rhodochrosite (manganous carbonate) by GGA-PBE (remark: not the ground state) → unit cell volume (hexagonal axes) 317.6 Å³, number of atoms in the cell 30